DFT results

Task: estimate the r2SCAN+U result for perovskite SrUO₃.
Answer: principal EFG component Vzz at the Sr site -6.01 ×10²¹ V/m², strontium electric field gradient (EFG) asymmetry parameter 0.43, absolute value of eQV_zz/h at the strontium nucleus 44.3 MHz and highest nuclear quadrupole resonance frequency of strontium 7.28 MHz

Task: estimate the DFT-r2SCAN result for Ca2AgSbS4 in Fmm2.
Answer: principal EFG component Vzz at the Ag site -4.07 ×10²¹ V/m², silver electric field gradient (EFG) asymmetry parameter 0.01, principal EFG component Vzz at the Ca site 0.71 ×10²¹ V/m², calcium electric field gradient (EFG) asymmetry parameter 0.02, absolute value of eQV_zz/h at the calcium nucleus 0.699 MHz and highest nuclear quadrupole resonance frequency of calcium 0.150 MHz

Q: What does DFT-r2SCAN give for orthorhombic La₂CuIn₃ in #25?
A: The principal EFG component Vzz at the Cu site is 7.08 ×10²¹ V/m², the copper electric field gradient (EFG) asymmetry parameter is 0.16, the absolute value of eQV_zz/h at the copper nucleus is 37.7 MHz and the highest nuclear quadrupole resonance frequency of copper is 18.9 MHz.

Task: estimate the DFT-r2SCAN result for tetragonal Sr₂PdAg₃In₄ in #115.
Answer: principal EFG component Vzz at the Sr site 0.39 ×10²¹ V/m², strontium electric field gradient (EFG) asymmetry parameter 0.19, absolute value of eQV_zz/h at the strontium nucleus 2.90 MHz, highest nuclear quadrupole resonance frequency of strontium 0.482 MHz, principal EFG component Vzz at the Pd site 3.51 ×10²¹ V/m² and palladium electric field gradient (EFG) asymmetry parameter 0.00

Task: estimate the DFT-r2SCAN result for Cu2Au6Ge in C2/m.
Answer: principal EFG component Vzz at the Cu site -0.66 ×10²¹ V/m², copper electric field gradient (EFG) asymmetry parameter 0.26, absolute value of eQV_zz/h at the copper nucleus 3.53 MHz, highest nuclear quadrupole resonance frequency of copper 1.78 MHz, principal EFG component Vzz at the Ge site 4.41 ×10²¹ V/m² and germanium electric field gradient (EFG) asymmetry parameter 0.39

Task: estimate the DFT-r2SCAN result for Ba2RhAu in P21/m.
Answer: principal EFG component Vzz at the Rh site 5.90 ×10²¹ V/m² and rhodium electric field gradient (EFG) asymmetry parameter 0.12

Q: What does DFT-r2SCAN give for tetragonal La₃AuGa₂ in #123?
A: The principal EFG component Vzz at the Ga site is -3.62 ×10²¹ V/m², the gallium electric field gradient (EFG) asymmetry parameter is 0.00, the absolute value of eQV_zz/h at the gallium nucleus is 15.0 MHz and the highest nuclear quadrupole resonance frequency of gallium is 7.48 MHz.

Q: What does DFT-r2SCAN give for tetragonal MgTiIn₂ in #123?
A: The principal EFG component Vzz at the Mg site is 0.77 ×10²¹ V/m², the magnesium electric field gradient (EFG) asymmetry parameter is 0.00, the absolute value of eQV_zz/h at the magnesium nucleus is 3.69 MHz, the highest nuclear quadrupole resonance frequency of magnesium is 1.11 MHz, the principal EFG component Vzz at the Ti site is 1.70 ×10²¹ V/m² and the titanium electric field gradient (EFG) asymmetry parameter is 0.00.

Q: What does r2SCAN+rVV10 give for orthorhombic KTl₂AgCl₄ in #74?
A: The principal EFG component Vzz at the K site is -1.29 ×10²¹ V/m², the potassium electric field gradient (EFG) asymmetry parameter is 0.77, the absolute value of eQV_zz/h at the potassium nucleus is 1.88 MHz, the highest nuclear quadrupole resonance frequency of potassium is 1.03 MHz, the principal EFG component Vzz at the Ag site is 2.49 ×10²¹ V/m² and the silver electric field gradient (EFG) asymmetry parameter is 0.74.

Q: What does r2SCAN+rVV10 give for orthorhombic Sr₂Pd₃Bi₄ in #69?
A: The principal EFG component Vzz at the Sr site is 5.76 ×10²¹ V/m², the strontium electric field gradient (EFG) asymmetry parameter is 0.41, the absolute value of eQV_zz/h at the strontium nucleus is 42.5 MHz, the highest nuclear quadrupole resonance frequency of strontium is 6.99 MHz, the principal EFG component Vzz at the Bi site is -24.6 ×10²¹ V/m² and the bismuth electric field gradient (EFG) asymmetry parameter is 0.68.

Task: estimate the r2SCAN+U+rVV10 result for (NH4)2Cu(PO3F)2·2H2O in C2/m.
Answer: principal EFG component Vzz at the N site -0.88 ×10²¹ V/m², nitrogen electric field gradient (EFG) asymmetry parameter 0.80, absolute value of eQV_zz/h at the nitrogen nucleus 0.436 MHz, highest nuclear quadrupole resonance frequency of nitrogen 0.415 MHz, principal EFG component Vzz at the Cu site -25.0 ×10²¹ V/m² and copper electric field gradient (EFG) asymmetry parameter 0.06

Task: estimate the DFT-r2SCAN result for tetragonal Zn₂GeSiAs₄ in #82.
Answer: principal EFG component Vzz at the As site -16.1 ×10²¹ V/m², arsenic electric field gradient (EFG) asymmetry parameter 0.82, absolute value of eQV_zz/h at the arsenic nucleus 121 MHz and highest nuclear quadrupole resonance frequency of arsenic 67.1 MHz

Task: estimate the DFT-r2SCAN result for trigonal LaPdPt₂Ga₂ in #164.
Answer: principal EFG component Vzz at the La site -10.3 ×10²¹ V/m², lanthanum electric field gradient (EFG) asymmetry parameter 0.00, absolute value of eQV_zz/h at the lanthanum nucleus 51.3 MHz, highest nuclear quadrupole resonance frequency of lanthanum 11.0 MHz, principal EFG component Vzz at the Pd site 1.12 ×10²¹ V/m² and palladium electric field gradient (EFG) asymmetry parameter 0.00

Q: What does DFT-r2SCAN give for tetragonal Ca₂Rh₄ZnSn₃ in #115?
A: The principal EFG component Vzz at the Ca site is 0.48 ×10²¹ V/m², the calcium electric field gradient (EFG) asymmetry parameter is 0.47, the absolute value of eQV_zz/h at the calcium nucleus is 0.474 MHz, the highest nuclear quadrupole resonance frequency of calcium is 0.099 MHz, the principal EFG component Vzz at the Zn site is 1.64 ×10²¹ V/m² and the zinc electric field gradient (EFG) asymmetry parameter is 0.00.

Q: What does DFT-r2SCAN give for hexagonal LiMgCd₆ in #187?
A: The principal EFG component Vzz at the Li site is 0.01 ×10²¹ V/m² and the principal EFG component Vzz at the Mg site is -0.04 ×10²¹ V/m².

Q: What does r2SCAN+rVV10 give for triclinic Au₂SCl₂ in #2?
A: The principal EFG component Vzz at the S site is 10.7 ×10²¹ V/m², the sulfur electric field gradient (EFG) asymmetry parameter is 0.57, the absolute value of eQV_zz/h at the sulfur nucleus is 18.0 MHz and the highest nuclear quadrupole resonance frequency of sulfur is 9.47 MHz.